DFT results

Eu-Mn-Al compound EuMn₄Al₈ (space group I4/mmm) by r²SCAN -> Al 3p orbital occupancy per atom 2.2, occupied Al 3p band center relative to the Fermi level -3.46 eV
Ca6S5Se (space group C2/m) by PET-OMAD-S (machine-learned potential) (remark: without LO-TO splitting) -> maximum zone-center phonon frequency (no LO-TO splitting) 269 1/cm
Th3Bi2N2 (space group I4/mmm), (105) surface by r²SCAN -> work function φ 3.7 eV
Hf-Zr-Pd compound HfZr₂Pd (space group P4/mmm) by SevenNet-0 (machine-learned potential) -> lowest Γ-point phonon frequency excluding acoustic modes (imaginary reported as negative) 27.88 1/cm